Computed values

At the MACE-MPA-0 (machine-learned potential) level, Hf₂Mo₂C₃ in R3m shows a volume of 13 Å³/atom.